Calculated properties

Crystal & Space group & Theory & Result \\
\hline
trigonal CsRb$_{3}$Os$_{2}$O$_{8}$ & #164 & r2SCAN meta-GGA & hole mass (in the ab plane) 15 m_e \\
orthorhombic C$_{18}$H$_{14}$N$_{2}$O$_{5}$ & #36 & r2SCAN+rVV10 & hole mass (along b) 22 m_e \\
monoclinic C$_{2}$H$_{9}$MnNO$_{7}$P$_{2}$ & #9 & r2SCAN+U+rVV10 & hole mass (along b) 37 m_e \\
tetragonal sodium tetrahydroborate & #137 & r2SCAN meta-GGA & hole mass (in the ab plane) 2.0 m_e; hole mass (along c) 4.6 m_e \\
monoclinic Rb$_{2}$ThSnTe$_{4}$ & #10 & r2SCAN+rVV10 & hole mass (at 5° from a) 0.33 m_e; hole mass (along b) 1.4 m_e; hole mass (at 5° from the normal to the ab plane) 3.5 m_e \\
C15H17BrO3S & P-1 & r2SCAN+rVV10 & hole mass (at 2° from b) 2.4 m_e \\
monoclinic Zn$_{2}$Ge$_{2}$As$_{3}$P & #5 & r2SCAN meta-GGA & hole mass (at 3° from a) 0.29 m_e; hole mass (along b) 0.36 m_e; hole mass (at 3° from the normal to the ab plane) 0.37 m_e \\
Cs4AmO4 & C2/m & r2SCAN meta-GGA & hole mass (along b) 0.51 m_e; hole mass (along a) 44 m_e \\
CsBiMnSe3 & Cmcm & r2SCAN+rVV10 & hole mass (along c) 0.44 m_e; hole mass (along a) 0.80 m_e; hole mass (along b) 2.9 m_e \\
trigonal AgScP$_{2}$S$_{6}$ & #163 & r2SCAN+rVV10 & hole mass (in the ab plane) 3.2 m_e; hole mass (along c) 3.7 m_e \\
(C2H10N2)Br2 & C2/m & r2SCAN+rVV10 & hole mass (at 5° from a) 4.4 m_e; hole mass (along b) 5.8 m_e; hole mass (at 5° from the normal to the ab plane) 7.3 m_e \\
1T-tin(IV) sulfide & - & r2SCAN+rVV10 & hole mass (in the ab plane) 3.6 m_e; hole mass (along c) 0.49 m_e \\
monoclinic Tl$_{2}$MnIn$_{2}$Cl$_{6}$ & #12 & r2SCAN+U+rVV10 & hole mass (along b) 0.54 m_e; hole mass (at 3° from a) 1.2 m_e \\
hexagonal CsRbNaBi & #186 & r2SCAN+rVV10 & hole mass (in the ab plane) 2.4 m_e; hole mass (along c) 2.2 m_e \\
PtS2Cl2 & C2/m & r2SCAN+rVV10 & hole mass (along b) 0.34 m_e; hole mass (along c) 0.55 m_e; hole mass (normal to the bc plane) 24 m_e \\
SrCuF6 & P-1 & r2SCAN meta-GGA & hole mass (at 12° from [111]) 4.0 m_e; hole mass (at 14° from [1−10]) 12 m_e \\
CaGeTe2 & Pm & r2SCAN+rVV10 & hole mass (at 2° from the normal to the bc plane) 0.29 m_e; hole mass (along b) 0.43 m_e; hole mass (at 2° from c) 5.8 m_e \\
monoclinic CoFeBrCl$_{4}$ & #12 & r2SCAN+U+rVV10 & hole mass (along b) 19 m_e \\
monoclinic Cs$_{3}$SmF$_{6}$ & #12 & r2SCAN meta-GGA & hole mass (at 5° from the normal to the bc plane) 2.4 m_e; hole mass (along b) 21 m_e; hole mass (at 5° from c) 24 m_e \\
NbSbO4 & Pna21 & r2SCAN meta-GGA & hole mass (along c) 1.7 m_e; hole mass (along a) 3.2 m_e; hole mass (along b) 6.4 m_e \\
Pb2CuO2BrCl & Cm & r2SCAN+rVV10 & hole mass (at 12° from a) 0.83 m_e; hole mass (at 12° from the normal to the ab plane) 1.7 m_e; hole mass (along b) 3.6 m_e \\
trigonal BaNpTiO$_{6}$ & #163 & r2SCAN meta-GGA & hole mass (along c) 24 m_e \\
triclinic RuMo$_{2}$Te$_{4}$ & #1 & r2SCAN+rVV10 & hole mass (at 21° from [11−1]) 0.48 m_e; hole mass (at 12° from [1−10]) 1.1 m_e; hole mass (at 11° from [111]) 3.2 m_e \\
In2SiF6 & P-3m1 & r2SCAN meta-GGA & hole mass (in the ab plane) 2.2 m_e; hole mass (along c) 6.3 m_e \\
tetragonal KBaHI$_{2}$ & #129 & r2SCAN+rVV10 & hole mass (in the ab plane) 3.1 m_e; hole mass (along c) 5.2 m_e \\
K2C2O4·H2O & C2/c & r2SCAN meta-GGA & hole mass (at 12° from a) 9.3 m_e; hole mass (along b) 19 m_e; hole mass (at 12° from the normal to the ab plane) 24 m_e \\
CaTmCuSe3 & Cmcm & r2SCAN meta-GGA & hole mass (along c) 0.61 m_e; hole mass (along a) 0.84 m_e; hole mass (along b) 2.1 m_e \\
Na3MoO3F3 & R3 & r2SCAN meta-GGA & hole mass (in the ab plane) 9.7 m_e \\
tetragonal Ca$_{3}$Fe$_{2}$Hf$_{2}$SiO$_{12}$ & #142 & r2SCAN+U & hole mass (along c) 14 m_e \\
LiCm2HO3 & Immm & r2SCAN meta-GGA & hole mass (along a) 0.94 m_e; hole mass (along b) 1.4 m_e; hole mass (along c) 9.6 m_e \\
monoclinic CeScCl$_{5}$ & #11 & r2SCAN+U & hole mass (along a) 4.4 m_e; hole mass (along b) 11 m_e \\
monoclinic Rb$_{3}$Cu$_{2}$CoF$_{9}$ & #8 & r2SCAN+U & hole mass (at 27° from [10−1]) 2.1 m_e; hole mass (along b) 4.1 m_e; hole mass (at 7° from [101]) 4.4 m_e \\